DFT results

r2SCAN run on CrOSe (C2/m) finished: stiffness coefficient c46 = 16.6 GPa